Simulation summary

We ran r²SCAN on Ca5AgIn4 [P4/mmm, #123] and found that its absorption cross section per particle volume (C_abs/V) for a small sphere immersed in water, 400 to 700 nm is 28 μm²/μm³ and its absorption cross section per particle volume (C_abs/V) for a small sphere immersed in water, 700 to 1350 nm is 5.6 μm²/μm³. We ran r²SCAN on Y2Ag15Zn2 [R-3m, #166] and found that its absorption cross section per particle volume (C_abs/V) for a small sphere immersed in water, 400 to 700 nm is 32 μm²/μm³ and its absorption cross section per particle volume (C_abs/V) for a small sphere immersed in water, 700 to 1350 nm is 2.4 μm²/μm³.